DFT results

BiGeTe (space group P-3m1), start: HSE06 / G0W0 from HSE06 with spin-orbit coupling / energy margin of the topological classification (G0W0): 0.25 eV / E_inv (G0W0, negative for inverted bands): -0.92 eV / lasting inversion energy from one-shot GW: -0.25 eV